Calculated properties

| compound | symmetry | case | functional | remark | result |
|---|---|---|---|---|---|
| grandidierite MgAl₃SiO₆(BO₃) | - | - | DFT (r2SCAN) | - | Bader volume averaged over Mg sites 5.0 Å³; Bader volume averaged over Al sites 3.3 Å³; Bader volume averaged over Si sites 2.8 Å³; Bader volume averaged over B sites 1.6 Å³; Bader volume averaged over O sites 15.3 Å³ |
| rhombohedral V₈Rh intermetallic | R-3, rhombohedral | - | DFT (r2SCAN) | - | mean atomic volume 13.2 Å³ per atom |
| monoclinic ScSb₃Se₄Te₂ | Cm, monoclinic | -3% uniaxial strain along [010], other dimensions held | HSE06+D3 | - | average nearest-neighbor distance ⟨d_NN⟩ 2.712 Å; min. Se–1NN distance 2.646 Å; largest Se–ligand distance in the first coordination shell 3.260 Å |
| orthorhombic sodium actinium technetium nitride (Na₂AcTcN₄) | Pmn2₁, orthorhombic | - | hybrid DFT (HSE06) | - | computed direct gap E_g^dir 3.06 eV; computed band gap including spin-orbit coupling 2.99 eV; computed smallest same-k valence-to-conduction gap with SOC 3.02 eV |
| rhombohedral rubidium lead tungsten oxide (Rb₂PbW₃O₁₂) | R-3m, rhombohedral | - | DFT (r2SCAN) | - | ⟨q_Bader⟩(Rb) 0.92 e; ⟨q_Bader⟩(Pb) 2.24 e; ⟨q_Bader⟩(W) 3.19 e; ⟨q_Bader⟩(O) -1.14 e |
| ε-AuSn₂ | - | isolated Pd solute atom | DFT (r2SCAN) | it replaces Au | solution energy at the solubility limit 0.15 eV; solute relaxation volume -5.7 Å³ per solute atom |
| monoclinic BaW₂TeO₉ | P2₁, monoclinic | tellurium vacancy | hybrid DFT (HSE06) | - | E(0/+1) - E_VBM 1.35 eV; E_CBM - E(0/+1) 3.26 eV; E(−2/0) - E_VBM 2.19 eV; E_CBM - E(−2/0) 2.42 eV; E(−4/−2) - E_VBM 2.50 eV; E_CBM - E(−4/−2) 2.11 eV |
| tetragonal Zn₂SnSiN₄ | I-4, tetragonal | - | DFT (r2SCAN) | - | root-mean-square displacement of Zn along one axis at 0 K 0.040 Å; root-mean-square displacement of Sn along one axis at 0 K 0.031 Å; root-mean-square displacement of Si along one axis at 0 K 0.039 Å; root-mean-square displacement of N along one axis at 0 K 0.050 Å |